Calculated properties

Calculations on intermetallic ZrAl<sub>2</sub> (P6/mmm, No. 191) (-4.5% strain along [1-100], no Poisson relaxation) with PBEsol yield a lowest optical-branch frequency at the BZ center (negative for an imaginary mode) of 139.9 cm^-1.
With r2SCAN+DMFT at 600 K, paramagnetic, we obtain for beryllium aluminum molybdenum oxide (BeAlMoO<sub>4</sub>) (Pnma, No. 62) (double counting: following, bands: r2scan, kelvin: 600) a DMFT band gap in the paramagnetic phase of 2.3 eV, a largest persistent on-site moment along one axis in the paramagnetic DMFT solution of 2.84 Bohr magnetons and a maximum instantaneous local moment along a single axis (DMFT) of 2.99 Bohr magnetons.
Calculations on intermetallic Ba<sub>3</sub>Mg<sub>7</sub>Au<sub>4</sub> (C2/m, No. 12) with r2SCAN yield a mean Bader atomic volume of barium of 28.4 Å3, a mean Bader atomic volume of magnesium of 13.1 Å3 and a mean Bader atomic volume of gold of 47.7 Å3.
With r2SCAN+rVV10, we obtain for platinum bismuth telluride (Pt<sub>2</sub>Bi<sub>3</sub>Te) (P-3m1, No. 164) a density of electronic states at ε<sub>F</sub> of 0.43 per eV per atom.
Calculations on PdCuSn2 (P21/m) with r2SCAN yield a mean Bader atomic volume of palladium of 19.1 Å3, a mean Bader atomic volume of copper of 14.3 Å3 and a mean Bader atomic volume of tin of 20.6 Å3.
With r2SCAN, we obtain for ScHf3Rh4 (Pmmm) a colour parameter L* of 69, a CIELAB red-green coordinate a* of 13, a b* of 11 and a CIE 1976 a,b chroma of 17.
With r2SCAN, we obtain for lanthanum samarium thorium nitride (LaSm<sub>2</sub>Th<sub>4</sub>N<sub>7</sub>) (R-3m, No. 166) a minimum plasma energy over polarizations of 3.17 eV, an E<sub>p</sub>,mid/E<sub>p</sub>,max of the three principal plasma energies of 1, a flat-surface solar absorptance of 42 %, a visible light transmittance of a film 10 nm thick of 89 %, a plasmonic FOM (−Re ε/Im ε) at 633 nm of 1.25 and a spectral reflectance at 633 nm of 51 %.
Calculations on a neutral niobium-on-tungsten antisite (Nb_W) in Nb2WCrC2 (P4mm) (24-atom cell) with r2SCAN yield a mean density of states in a window of roughly ±0.4 eV centred on E<sub>F</sub> of 0.469 states/eV per atom.
With r2SCAN, we obtain for LuBaO<sub>6</sub>I (P312, No. 149) a formation energy per atom of -2.10 eV atom⁻¹.
Calculations on silver vanadium oxide (AgV<sub>3</sub>O<sub>8</sub>) (P2<sub>1</sub>/m, No. 11) with r2SCAN yield a B<sub>0</sub> of 61 GPa.
Calculations on a Se-on-Sb antisite defect (Se<sub>Sb</sub>) in SnGa<sub>4</sub>Sb<sub>2</sub>Se (I-42m, No. 121) (Δμ at the growth limit of lowest defect ΔH<sub>f</sub>) with r2SCAN+rVV10 with HSE06 band edges yield an E<sub>form</sub> (E<sub>F</sub> at midgap) of 0.50 eV.
With r2SCAN, we obtain for intermetallic Ti<sub>3</sub>MnNi<sub>2</sub>Ga<sub>3</sub> (P-62m, No. 189) a cell volume per atom of 13.7 Å³/atom.